IrRhTaTi (space group I-4m2, tetragonal) / r2SCAN meta-GGA / fractional change in magnetic moment per fractional change in volume: 4.73 / hydrostatic bulk modulus: 246 GPa
CaCoPdSi2 (space group I-4m2) / r2SCAN meta-GGA / fractional change in magnetic moment per fractional change in volume: 1.88 / hydrostatic bulk modulus: 109 GPa
Ni3CoCa2As4 (space group P-4m2, tetragonal) / r2SCAN meta-GGA / fractional change in magnetic moment per fractional change in volume: 1.27 / hydrostatic bulk modulus: 107 GPa
InFeLa4 (space group Immm, orthorhombic) / r2SCAN meta-GGA / fractional change in magnetic moment per fractional change in volume: 1.34
InRhNiMn (space group F-43m, cubic) / r2SCAN meta-GGA / fractional change in magnetic moment per fractional change in volume: 0.35 / hydrostatic bulk modulus: 158 GPa
Ni2CoSr (space group R-3m, rhombohedral) / r2SCAN meta-GGA / fractional change in magnetic moment per fractional change in volume: 0.56 / hydrostatic bulk modulus: 72.3 GPa
TiHf2C2 (space group Pmmn, orthorhombic) / r2SCAN meta-GGA / fractional change in magnetic moment per fractional change in volume: 4.33 / hydrostatic bulk modulus: 170 GPa
ScY3O (space group Pm-3m, cubic) / r2SCAN meta-GGA / fractional change in magnetic moment per fractional change in volume: 1.35 / hydrostatic bulk modulus: 65.4 GPa